LiCa4B3N6 [Im-3m]
functional: r²SCAN
main Raman peak position: 1096 cm^-1
strongest Raman peak area as % of total spectral area: 82
scattering efficiency per unit path length and solid angle of the strongest Raman peak: 330 ×10⁻⁹ per cm per sr
Raman efficiency (total): 410 ×10⁻⁹ per cm per sr
mean optical dielectric constant: 4.09

KNa2CuO2 [#107]
functional: r²SCAN
main Raman peak position: 614 cm^-1
strongest Raman peak area as % of total spectral area: 50
scattering efficiency per unit path length and solid angle of the strongest Raman peak: 43 ×10⁻⁹ per cm per sr
Raman efficiency (total): 86 ×10⁻⁹ per cm per sr
mean optical dielectric constant: 3.15

LiSrP [#194]
functional: r²SCAN
main Raman peak position: 162 cm^-1
strongest Raman peak area as % of total spectral area: 57
scattering efficiency per unit path length and solid angle of the strongest Raman peak: 250 ×10⁻⁹ per cm per sr
Raman efficiency (total): 430 ×10⁻⁹ per cm per sr
mean optical dielectric constant: 6.96

PrBi2O4I [#123]
functional: r²SCAN
main Raman peak position: 56 cm^-1
strongest Raman peak area as % of total spectral area: 56
scattering efficiency per unit path length and solid angle of the strongest Raman peak: 750 ×10⁻⁹ per cm per sr
Raman efficiency (total): 1300 ×10⁻⁹ per cm per sr
mean optical dielectric constant: 6.08